First-principles data

Sr<sub>2</sub>LaInTe<sub>4</sub> [P2/m, no. 10] by r2SCAN+rVV10 => La–Te nearest-neighbor distance 3.21 Å, In–Te nearest-neighbor distance 3.30 Å, Sr–Te nearest-neighbor distance 3.30 Å
Kr (krypton) [Fm-3m, no. 225], at 4 GPa by HSE06+D3 => elastic constant C<sub>44</sub> 11.79 GPa, Poisson's ratio (Voigt–Reuss–Hill average) 0.337
YAg6Al6 [Immm] by r²SCAN => plasma energy 3.99 eV, v<sub>F</sub>,rms 6.38 ×10⁵ m/s, ρ<sub>0</sub> × λ 21.4 ×10⁻¹⁶ Ω m², minimum plasma frequency 3.59 eV, largest intraband plasma frequency 4.39 eV, ρλ along the most favorable axis 17.6 ×10⁻¹⁶ Ω m²
Y<sub>2</sub>Ni<sub>4</sub>GaSi<sub>3</sub> [P-4m2, no. 115] by r²SCAN => Ni–Si nearest-neighbor distance 2.28 Å, Ni–Ga nearest-neighbor distance 2.36 Å, Y–Ni nearest-neighbor distance 3.01 Å
Y<sub>2</sub>BiO<sub>2</sub> [I4/mmm, no. 139] by r²SCAN => elastic constant C<sub>33</sub> 118.9 GPa, elastic constant C<sub>44</sub> 22.17 GPa, Poisson's ratio (Voigt–Reuss–Hill average) 0.290, v<sub>L</sub> (polycrystal) 4.261 km/s, isotropic aggregate V<sub>S</sub> 2.317 km/s, elastic-constant Debye temperature T<sub>D</sub> 282.5 K [experimental value: Debye temperature 256 K (polycrystal, calorimetric, nominal x = 1.6 sample, low-temperature fit, specific heat)]
SrAu<sub>2</sub>F<sub>8</sub> [I-4, no. 82] by r²SCAN => valence-band hole effective mass within the ab plane 28 m_e, hole effective mass along [001] 33 m_e
SnSe<sub>5</sub> [C2/m, no. 12], Mössbauer hyperfine parameters of 119Sn by r2SCAN+rVV10 => Sn Mössbauer shift δ (w.r.t. CaSnO<sub>3</sub> or SnO<sub>2</sub>) 1.37 mm/s, Sn quadrupole splitting 0.04 mm/s, V<sub>zz</sub>(Sn) -0.50 ×10²¹ V/m², asymmetry parameter of the electric field gradient at Sn 0.62
LaNi<sub>4</sub>Zn<sub>2</sub> [I4/mmm, no. 139], neutral La monovacancy (V<sub>La</sub>), 28-atom cell by DFT-LDA => density of states within about 0.4 eV of the Fermi energy 1.061 states/eV per atom
AgBS<sub>2</sub> [I-42d, no. 122], -2% biaxial strain in the (001) plane by GGA-PBEsol => atomic volume 15.5 Å^3/atom
Y7Pd2Pt2 [Imm2] by r²SCAN => enthalpy of formation -0.83 eV/atom
Ag4SnP10 [R3m], electrons by r2SCAN + SOC (remark: The undoped crystal's own electrons and holes change the coefficient by 10 μV/K or more up to 10¹⁹ per cm³ at 300 K, up to 10²⁰ at 600 K and up to 10²⁰ at 900 K, and the second set's often at heavier doping and lower temperature too. Those values, of which some even have their sign reversed, hang on the overlap, and on giving electrons and holes the same relaxation time. r2SCAN can close a real gap. HSE06 gives these bands no gap) => peak τ-scaled power factor σS²/τ at 300 K 4.8 ×10¹⁰ W/(m K² s), peak τ-scaled power factor σS²/τ at 600 K 15 ×10¹⁰ W/(m K² s), peak τ-scaled power factor σS²/τ at 900 K 26 ×10¹⁰ W/(m K² s)
CuPt-ordered Ga<sub>2</sub>AsP [R3m, no. 160] by r²SCAN => enthalpy of formation -0.47 eV/atom
RbErZnTe<sub>3</sub> [Cmcm, no. 63] by r2SCAN and r2SCAN+rVV10 => electronic contribution to the dielectric constant 6.19, ε<sub>ionic</sub> 5.46, optical refractive index 2.49, birefringence δ 0.429, sub-bandgap reflectance 0.182, electronic contribution to the polarizability 30.2 Å³ per formula unit
wurtzite zinc monoxide, -1% biaxial strain in the (10-10) plane by DFT-LDA => lowest zone-center optical phonon frequency (negative if imaginary) 84.47 cm⁻¹
ZrPtGe [Pnma, no. 62] by r²SCAN => D(E<sub>F</sub>) 0.067 per eV per atom
Sc<sub>4</sub>PdPt<sub>3</sub> [P4/mmm, no. 123] by r²SCAN => Sc–Pt nearest-neighbor distance 2.84 Å, Sc–Pd nearest-neighbor distance 2.85 Å
Y<sub>5</sub>O<sub>4</sub>(TeO<sub>3</sub>)<sub>2</sub>Br<sub>3</sub> [C2/m, no. 12] by HSE => calculated E<sub>g</sub> (direct) 4.59 eV, calculated band gap in the presence of spin-orbit coupling 4.46 eV, calculated min. direct gap (incl. SOC) 4.52 eV
Ni<sub>2</sub>SiP [Pmmn, no. 59] by r²SCAN => V<sub>zz</sub>(P) 1.75 ×10²¹ V/m², asymmetry parameter of the electric field gradient at P 0.75
InPCl6 [P312] by r2SCAN+D3(BJ) => enthalpy of formation -1.00 eV/atom
SrMgCu10 [Pmmm] by r²SCAN => (ρλ)_max (worst transport axis) 15.6 ×10⁻¹⁶ Ω m²
Cd<sub>2</sub>Al [Immm, no. 71] by sX-LDA => density of states within about 0.2 eV of the Fermi energy 0.303 states/eV per atom, Fermi velocity averaged over the Fermi surface 13.45 10⁵ m/s
Cu2WTe4 [I-42m] by r2SCAN+rVV10 and r2SCAN => valence-band Fröhlich constant 0.089, hole polaron binding energy 1.4 meV, hole effective mass including the polaron correction 0.62 m_e, mean energy of the longitudinal polar phonons 16 meV
Mg<sub>2</sub>YPd<sub>2</sub> [I4/mmm, no. 139] by r²SCAN => lowest zone-center optical phonon frequency (negative if imaginary) 90.55 cm⁻¹
Zr<sub>4</sub>InSnC<sub>2</sub> [P-6m2, no. 187] by r²SCAN => ε<sub>1</sub> at 633 nm 2.8, absorptive part ε<sub>2</sub> of the complex permittivity for 633 nm light 17